Compound; Space group; Method; Remark; Result
Sr₂AgZn₄Si₃; P4̄m2, No. 115; DFT (r2SCAN); -; "C11 123 GPa; C12 31.2 GPa; C13 51.1 GPa; C33 126 GPa; C44 40.6 GPa; C66 36.3 GPa"
BaN₄; P1̄, No. 2; DFT (r2SCAN); -; "C45 -1.8 GPa; C46 -0.8 GPa; C56 -0.7 GPa"
Ti₅Ta₂Nb₂; P1̄, No. 2; DFT (r2SCAN); -; "C11 205 GPa; C12 119 GPa; C13 113 GPa; C22 179 GPa; C23 100 GPa; C33 182 GPa"
K2CeAlSi4O12; C2/c; r2SCAN+U; -; "C11 86.0 GPa; C12 27.2 GPa; C13 35.8 GPa; C22 76.9 GPa; C23 23.4 GPa; C33 101 GPa"
CaZnSnO₄; Imma, No. 74; DFT (r2SCAN); -; "C44 55.9 GPa; C55 51.8 GPa; C66 8.1 GPa"
Nb₃Se₅; P1, No. 1; DFT (r2SCAN); -; "C24 12.3 GPa; C25 -1.1 GPa; C26 -1.9 GPa; C34 16.5 GPa; C35 3.5 GPa; C36 -2.7 GPa"
Zr₃TaNi₂; Fmm2, No. 42; DFT (r2SCAN); -; "C11 204 GPa; C12 111 GPa; C13 100 GPa; C22 185 GPa; C23 161 GPa; C33 189 GPa"
IrPtGe₆S₂; P1̄, No. 2; DFT (r2SCAN); -; "C44 30.3 GPa; C55 52.7 GPa; C66 42.8 GPa; C14 -0.7 GPa; C15 -0.4 GPa; C16 -2.6 GPa"
PrGeSi; Imma; DFT (r2SCAN); -; "C11 107 GPa; C12 61.0 GPa; C13 54.5 GPa; C22 99.0 GPa; C23 73.2 GPa; C33 98.5 GPa"
CaCuZnGa2; I-4m2; DFT (r2SCAN); -; "C11 123 GPa; C12 27.6 GPa; C13 59.3 GPa; C33 112 GPa; C44 25.1 GPa; C66 25.0 GPa"
C₆H₁₂N₂O₈S₃Zn; P2₁, No. 4; r2SCAN+rVV10; -; "C44 13.0 GPa; C55 8.5 GPa; C66 11.4 GPa; C15 -1.6 GPa; C25 1.0 GPa; C35 0.5 GPa"
MgVSi₂O₆; C2/c, No. 15; r2SCAN+U; -; "C44 63.4 GPa; C55 65.7 GPa; C66 90.9 GPa; C15 24.4 GPa; C25 2.9 GPa; C35 12.6 GPa"
RhTi₄S₈; C2/m, No. 12; DFT (r2SCAN); -; C46 -8.2 GPa
Ni2Au2Zn3; C2/m; DFT (r2SCAN); -; C46 -2.1 GPa
Ge2S3; Pnma; r2SCAN+rVV10; -; "C44 15.7 GPa; C55 20.6 GPa; C66 28.8 GPa"
FeGeAsO; Pmc21; DFT (r2SCAN); elastically unstable; "C11 149 GPa; C12 61.2 GPa; C13 19.2 GPa; C22 95.7 GPa; C23 36.4 GPa; C33 43.4 GPa"